Calculated properties

When PtAgAu4 [Cmc21] is calculated with r2SCAN, the resistivity times mean free path along worst axis is 14.8 ×10⁻¹⁶ Ω m².
When La3Ni4Sn4 [Immm, no. 71] is calculated with r2SCAN, the resistivity times mean free path along worst axis is 36.7 ×10⁻¹⁶ Ω m².
We ran r2SCAN on Ba2GaIn4Mg3 [P-4m2, no. 115] and found that its resistivity times mean free path along worst axis is 52.8 ×10⁻¹⁶ Ω m².
We ran r2SCAN on Mg4PdRhSi2 [P-6m2, no. 187] and found that its resistivity times mean free path along worst axis is 494 ×10⁻¹⁶ Ω m².
We ran r2SCAN+rVV10 on MoS7SeTa3 [R3m, no. 160] and found that its resistivity times mean free path along worst axis is 600 ×10⁻¹⁶ Ω m² and its spin polarisation of current is 14 %.
When In3N2Zr7 [Cmmm, no. 65] is calculated with r2SCAN, the resistivity times mean free path along worst axis is 38.6 ×10⁻¹⁶ Ω m².
We ran r2SCAN on Al12CoFe [Amm2, no. 38] and found that its resistivity times mean free path along worst axis is 26.1 ×10⁻¹⁶ Ω m².
When Ag2AlMgSe4 [I-4, no. 82] is calculated with r2SCAN+rVV10, the resistivity times mean free path along worst axis is 44.6 ×10⁻¹⁶ Ω m².
We ran r2SCAN+rVV10 on InGe2SbTe5 [P3m1] and found that its resistivity times mean free path along worst axis is 64.1 ×10⁻¹⁶ Ω m².
When CaPtP2 [P2/m] is calculated with r2SCAN, the resistivity times mean free path along worst axis is 129 ×10⁻¹⁶ Ω m².
We ran r2SCAN on Sr2Rh6As5 [I4/mmm] and found that its resistivity times mean free path along worst axis is 30.8 ×10⁻¹⁶ Ω m².
When Ca3Zn8 [Immm] is calculated with r2SCAN, the resistivity times mean free path along worst axis is 16.2 ×10⁻¹⁶ Ω m².
When Ag6LaSr5 [Immm, no. 71] is calculated with r2SCAN, the resistivity times mean free path along worst axis is 19.9 ×10⁻¹⁶ Ω m².
When Ge2Li3Sc3Sn [P-62m, no. 189] is calculated with r2SCAN, the resistivity times mean free path along worst axis is 95.8 ×10⁻¹⁶ Ω m².
We ran r2SCAN on Fe3TiV2 [P4/mmm, no. 123] and found that its resistivity times mean free path along worst axis is 9.65 ×10⁻¹⁶ Ω m² and its spin polarisation of current is 49 %.
When La3Cu2Ga [Cmmm] is calculated with r2SCAN, the resistivity times mean free path along worst axis is 20.6 ×10⁻¹⁶ Ω m².
We ran r2SCAN on CoSnZn [P2_1/m, no. 11] and found that its resistivity times mean free path along worst axis is 19.7 ×10⁻¹⁶ Ω m² and its spin polarisation of current is 70 %.
When NbNiZn [P6_3/mmc, no. 194] is calculated with r2SCAN, the resistivity times mean free path along worst axis is 25.4 ×10⁻¹⁶ Ω m².
When LaYPt4In2 [P-6m2] is calculated with r2SCAN, the resistivity times mean free path along worst axis is 22.6 ×10⁻¹⁶ Ω m².
When LaIr2SnP [P4/nmm] is calculated with r2SCAN, the resistivity times mean free path along worst axis is 45.2 ×10⁻¹⁶ Ω m².
When Au2GeIn [R-3m, no. 166] is calculated with r2SCAN, the resistivity times mean free path along worst axis is 9.22 ×10⁻¹⁶ Ω m².
We ran r2SCAN on F6HgNa3 [R3, no. 146] and found that its resistivity times mean free path along worst axis is 117 ×10⁻¹⁶ Ω m² and its spin polarisation of current is -100 %.
We ran r2SCAN on MgZn2-type Ni2U and found that its resistivity times mean free path along worst axis is 35.9 ×10⁻¹⁶ Ω m².
When GeNi3Y2 [P6_3/mmc, no. 194] is calculated with r2SCAN, the resistivity times mean free path along worst axis is 26.5 ×10⁻¹⁶ Ω m².
When BBaGa2Ru2 [P4/mmm, no. 123] is calculated with r2SCAN, the resistivity times mean free path along worst axis is 17.1 ×10⁻¹⁶ Ω m².
We ran r2SCAN on Au5GePd6 [Immm, no. 71] and found that its resistivity times mean free path along worst axis is 18.2 ×10⁻¹⁶ Ω m².
When Ba2MnPt3Sb4 [P-4m2] is calculated with r2SCAN+rVV10, the resistivity times mean free path along worst axis is 66.7 ×10⁻¹⁶ Ω m² and the spin polarisation of current is 32 %.
When In4I4Br [C2/m] is calculated with r2SCAN+rVV10, the resistivity times mean free path along worst axis is 84.5 ×10⁻¹⁶ Ω m².
When tricopper silicide [P6_3/mmc, no. 194] is calculated with r2SCAN, the resistivity times mean free path along worst axis is 10.2 ×10⁻¹⁶ Ω m².
We ran r2SCAN on La4RhSi3 [Pmm2, no. 25] and found that its resistivity times mean free path along worst axis is 78.0 ×10⁻¹⁶ Ω m² and its spin polarisation of current is 6 %.
When CuGa4PtSc2 [Amm2, no. 38] is calculated with r2SCAN, the resistivity times mean free path along worst axis is 39.3 ×10⁻¹⁶ Ω m².
When MnMo5V6 [Immm, no. 71] is calculated with r2SCAN, the resistivity times mean free path along worst axis is 15.2 ×10⁻¹⁶ Ω m².